First-principles data

compound, symmetry, functional, unit-cell volume [Å³], number of formula units Z
Ti6TaMoGe4, C2/m, HSE12s, 374.5, 2